First-principles data

r2SCAN+rVV10 run on Cs2Te3 (space group Cmc21) finished: frequency of the lowest-lying optic mode at the zone centre = 27 cm-1, highest optical phonon frequency for q → 0 including the nonanalytic term = 167 cm-1, average frequency of the IR-active modes = 65 cm-1
r2SCAN+rVV10 run on sodium metaniobate (space group Pmc21) finished: frequency of the lowest-lying optic mode at the zone centre = 52 cm-1, highest optical phonon frequency for q → 0 including the nonanalytic term = 919 cm-1
r2SCAN+rVV10 run on NaAs4O6Br (space group P-31m) finished: frequency of the lowest-lying optic mode at the zone centre = 24 cm-1, highest optical phonon frequency for q → 0 including the nonanalytic term = 781 cm-1
r2SCAN+rVV10 run on NbSe2I2 (space group P-1) finished: frequency of the lowest-lying optic mode at the zone centre = 52 cm-1, highest optical phonon frequency for q → 0 including the nonanalytic term = 340 cm-1
r2SCAN+rVV10 run on RbBr2 (space group C2/m) finished: frequency of the lowest-lying optic mode at the zone centre = 43 cm-1, highest optical phonon frequency for q → 0 including the nonanalytic term = 229 cm-1
r2SCAN+rVV10 run on NaGeAsTe3 (space group P3m1) finished: frequency of the lowest-lying optic mode at the zone centre = 49 cm-1, highest optical phonon frequency for q → 0 including the nonanalytic term = 195 cm-1
r2SCAN+rVV10 run on ThSrN2 (space group P63/mmc) finished: frequency of the lowest-lying optic mode at the zone centre = 45 cm-1, highest optical phonon frequency for q → 0 including the nonanalytic term = 530 cm-1, average frequency of the IR-active modes = 214 cm-1
r2SCAN+rVV10 run on CsSi4(SeH)3Se7 (space group R3) finished: frequency of the lowest-lying optic mode at the zone centre = 38 cm-1, highest optical phonon frequency for q → 0 including the nonanalytic term = 1876 cm-1